DFT results

## SrLaRu2Si2 (P4mm)
DFT (r2SCAN) results
energy above the convex hull: 54 meV per atom
E_coh per atom: 5.34 eV per atom
Fermi-level density of states: 0.60 per eV per atom
unenhanced Sommerfeld coefficient γ: 8.46 mJ/(mol K²)
density: 5.96 g/cc